When CoGaZr<sub>4</sub> (I422) is calculated with MACE-MPA-0 (machine-learned potential), the conventional cell volume is 232.8 Å³, the number of formula units Z is 2 and the volume per atom is 19.40 Å³.